First-principles data

* hexagonal SrHOCl in P63mc, #186: RPA@r2SCAN energy relative to the C2/m structure -8.33 meV/atom
* cubic barium bismuthate in Pm-3m, #221: rSCAN (remark: doubtful: it includes the strain energy of another functional's geometry) energy relative to the C2/m structure 28.24 meV/atom